At the DFT-HSE06 level, MgZnNa4Si2Se8 (space group Amm2) (at 1 GPa) shows a longest Mg–X distance (X = first-shell neighbor) of 2.577 Å and a change in cell volume of -2.632 %.